Calculated properties

| crystal | symmetry | method | result |
|---|---|---|---|
| Rb2W3Mo3Te3Se3 | P-6 | r2SCAN | unit-cell volume 378.8 Å³; number of atoms in the cell 14; volume per atom 27.06 Å³ |
| rhombohedral VTiGe2 | R-3m, no. 166 | PET-MAD-S 1.6 (machine-learned potential) | unit cell volume (hexagonal axes) 194.5 Å³; number of formula units Z 3 |
| monoclinic Ti4Ge7TcF32 | Pm, no. 6 | r2SCAN+U+rVV10 | unit cell volume (44 atoms) 632.7 Å³ |
| tetragonal W3Ti5 | P4/mmm, no. 123 | HSE06 | unit cell volume (8 atoms) 132.3 Å³ |
| rhombohedral ZnAu2Y | R-3m, no. 166 | r2SCAN | unit-cell volume (hexagonal axes, Z = 3) 238.7 Å³; volume per atom 19.89 Å³ |
| tetragonal Au2SrGe2 | P4/nmm, no. 129 | r2SCAN | volume of the conventional unit cell 215.2 Å³; number of atoms in the cell 10; volume per atom 21.52 Å³ |
| B2 TiCo | Pm-3m | PET-OMat (a learned potential that was trained on PBE), at its own relaxed structure and not DFT's | unit cell volume (Z = 1) 26.52 Å³ |
| PbCdSn2Te4 | Pmmm | mBEEF | conventional cell volume 250.7 Å³; number of atoms in the cell 8 |
| tetragonal Pd3MoLi | I4mm, no. 107 | r2SCAN | unit-cell volume 429.3 Å³; number of formula units Z 6 |
| orthorhombic GaAgSe2 | Ibam, no. 72 | PET-OMat-S+D3(BJ) (machine-learned potential) | conventional cell volume (Z = 4) 355.3 Å³ |
| Sr2HfPbO6 | Pmm2 | PBEsol | cell volume (10 atoms) 144.9 Å³ |
| C4H4TlI3N2 | P-1 | rVV10 | conventional cell volume 565.5 Å³; number of formula units Z 2; volume per atom 20.20 Å³ |
| tetragonal Li2PbSbBi | P4mm, no. 99 | PET-OMAD-S (machine-learned potential) | unit cell volume 138.0 Å³; number of formula units Z 1 |
| tetragonal ordered Cd0.2Zn0.8O | I-4, no. 82 | r2SCAN | unit cell volume 251.2 Å³; number of atoms in the cell 20 |
| hexagonal Cd5Ba | P6/mmm, no. 191 | r2SCAN+SOC | volume of the conventional unit cell 157.9 Å³; number of formula units Z 1 |
| WPt2S3Se3 | Cm | rev-vdW-DF2 | unit cell volume (18 atoms) 354.2 Å³; volume per atom 19.68 Å³ |
| trigonal RuInKH6 | P312, no. 149 | PBEsol | cell volume V (Z = 1) 115.3 Å³; volume per atom 12.82 Å³ |
| tetragonal Au5Ag4Pd | P4/mmm, no. 123 | r2SCAN | unit cell volume 171.2 Å³; number of formula units Z 1 |
| Ti4InGeN2 | P-6m2 | r2SCAN | unit cell volume (8 atoms) 108.2 Å³; volume per atom 13.52 Å³ |
| orthorhombic GaZnLa | Imm2, no. 44 | r2SCAN | unit cell volume 270.0 Å³; number of atoms in the cell 12 |
| KCd2InTe4 | I-42m | PBEsol | volume of the unit cell (Z = 2) 610.1 Å³ |
| Mn2Au3Al | P4mm | MACE-MPA-0 (machine-learned potential) | cell volume V 99.52 Å³; number of formula units Z 1 |
| monoclinic RuFe3Y2As2P2 | C2, no. 5 | PBEsol | volume of the unit cell 296.1 Å³; number of atoms in the cell 20 |
| tetragonal Ni6FeMn | P4/mmm, no. 123 | PBEsol | unit-cell volume 86.21 Å³; number of formula units Z 1; volume per atom 10.78 Å³ |